First-principles data

Q: What does r²SCAN with spin–orbit coupling give for n-type conduction in F4PdSr [I4/mcm, tetragonal]?
A: The maximum S²σ/τ at 300 K is 13 ×10¹⁰ W/(m K² s), the maximum S²σ/τ at 600 K is 24 ×10¹⁰ W/(m K² s) and the maximum S²σ/τ at 900 K is 26 ×10¹⁰ W/(m K² s).

Task: estimate the DFT-r2SCAN result for F2O2PdRaSr [I4mm, tetragonal].
Answer: interband contribution to ε2 at 0.5 eV 0.00, interband contribution to ε2 at 0.75 eV 0.00, interband contribution to ε2 at 1 eV 0.08, interband contribution to ε2 at 1.25 eV 1.5, interband contribution to ε2 at 1.5 eV 4.5 and interband contribution to ε2 at 2 eV 1.0

Q: What does r²SCAN+rVV10 with HSE06 band edges give for P21 HfZrO4(10-2) [ferroelectric hafnia (210)] on Pnna SnWO4(010)?
A: The valence band step from SnWO4 to HfZrO4 is -1.53 eV and the conduction band step from SnWO4 to HfZrO4 is 2.41 eV.

Q: What does PET-OMAD-S (machine-learned potential) give for Ca2ISb [R-3m, rhombohedral]?
A: The lowest optical phonon frequency at Γ (imaginary shown as negative) is 48.90 cm-1.